[GW (G0W0@r2SCAN)] ScCu3O6 (Cmmm): quasiparticle weight at the valence band maximum = 0.65, quasiparticle residue at the bottom of the conduction band = 0.63
[GW (G0W0@HSE06)] Cu2HgGeTeSe3 (Cm): quasiparticle weight at the valence band maximum = 0.72, quasiparticle residue at the bottom of the conduction band = 0.75
[GW (G0W0@r2SCAN)] α-mercurous molybdate (C2/c): quasiparticle weight at the valence band maximum = 0.77, quasiparticle residue at the bottom of the conduction band = 0.78
[GW (G0W0@HSE06)] MoMg3N3 (Cmcm): quasiparticle weight at the valence band maximum = 0.74, quasiparticle residue at the bottom of the conduction band = 0.76
[GW (G0W0@r2SCAN)] CoGeOS (P21/m): quasiparticle weight at the valence band maximum = 0.57, quasiparticle residue at the bottom of the conduction band = 0.61
[GW (G0W0@r2SCAN)] Ruddlesden–Popper Ti3Ag2La2O10: quasiparticle weight at the valence band maximum = 0.75, quasiparticle residue at the bottom of the conduction band = 0.81
[GW (G0W0@r2SCAN)] CdZn2O3 (Cc): quasiparticle weight at the valence band maximum = 0.70, quasiparticle residue at the bottom of the conduction band = 0.77
[GW (G0W0@r2SCAN)] NiCuO2 (C2/m): quasiparticle weight at the valence band maximum = 0.68, quasiparticle residue at the bottom of the conduction band = 0.64